First-principles data

formula, space group, theory, result
"HgCdTe (68.75% Hg)/ZnCdTe (25% Zn) interface, pseudomorphic on CdTe(001)", -, HSE06 + spin-orbit coupling, conduction band offset (Zn0.25Cd0.75Te relative to Hg0.6875Cd0.3125Te) 0.889 eV; valence band offset (Hg0.6875Cd0.3125Te relative to Zn0.25Cd0.75Te) 0.293 eV; computed band gap of Hg0.6875Cd0.3125Te 0.105 eV; computed band gap of Zn0.25Cd0.75Te 1.29 eV
Y2Pt2Ge, #15, DFT-r2SCAN, N(E_F) 0.53 per eV per atom
Ba2CdAs2, Cmc21, DFT-r2SCAN, Kurtz–Perry effective second-harmonic generation coefficient d_KP 11.3 pm/V; largest nonlinear optical coefficient d with fundamental and second harmonic polarised in the same direction 19.0 pm/V; nonlinear optical Miller delta δ_M 0.019 pm/V
SrCa2LaRu, #123, DFT-r2SCAN, NN La–Ru separation 2.60 Å; NN Ca–Ru separation 2.96 Å; NN Sr–Ca separation 3.94 Å